Calculated properties

compound; space group; theory; zero-frequency electronic refractive index; ε∞; real part of the complex refractive index at 589 nm; long-wavelength Δn; Δn(589 nm); Abbe no.
Na3Br2Cl; No. 71; r²SCAN+rVV10 shifted to the HSE06 gap; 1.66; 2.76; 1.68; 0.001; 0.001; 40